DFT results

- monoclinic TeSe2 [C2]: r²SCAN+rVV10 elastic constant (C11) 23.3 GPa, elastic constant (C12) 10.4 GPa, elastic constant (C13) 23.6 GPa, elastic constant (C22) 27.1 GPa, elastic constant (C23) 21.0 GPa, elastic constant (C33) 80.4 GPa
- tetragonal MgSr2Zn intermetallic [P4/mmm]: HSE06 lowest optical phonon at the zone centre (negative if imaginary) 76.24 cm⁻¹
- tetragonal YTa2Ge2 (yttrium tantalum germanide) [I4/mmm]: r²SCAN nearest neighbours (Ge–Ge) 2.47 Å, nearest neighbours (Ta–Ge) 2.67 Å, nearest neighbours (Y–Ge) 3.10 Å
- hexagonal WVS2Se2 [P-6m2]: rVV10 net moment 0.13 μB per atom
- tetragonal CrMn2SnN (chromium manganese tin nitride) [P4/mmm]: r²SCAN resistivity times mean free path along worst axis 62.5 ×10⁻¹⁶ Ω m²
- Mg3Pt4In [I4/mmm]: r²SCAN interband ε2 (0.5 eV) 38, interband ε2 (0.75 eV) 23, interband ε2 (1 eV) 21, interband ε2 (1.25 eV) 17, interband ε2 (1.5 eV) 15, interband ε2 (2 eV) 15
- AgSn4Se5 [I4/m]: the Boltzmann equation for a metal (r²SCAN, scaled by Ziman's formula, with PBEsol's spin-orbit correction) phonon-limited resistivity at 77 K by Ziman's formula in r2SCAN, with any correction for spin-orbit coupling 21.88 μΩ cm
- RbBaVS4 [P21/m]: r²SCAN+rVV10 electrons per atom (filled shells, S 3p) 4.8, band centre from the valence band top (filled shells, S 3p) -1.79 eV
- Cu2BeSnTe4 [I-4]: r²SCAN+rVV10 and r²SCAN mean electronic permittivity 13.18
- tetragonal Th3UC4 (thorium uranium carbide) [P4/mmm]: r²SCAN+rVV10 volume 18.3 Å³ per atom
- cubic Co2VGa intermetallic [Fm-3m]: r²SCAN density 8.47 g/cm³, energy above competing phases -101 meV/atom, cohesive energy 4.56 eV/atom, states at Fermi level 0.28 per eV per atom
- triclinic WSb3C8N8H20F24 [P1]: r²SCAN+rVV10 bulk modulus 19 GPa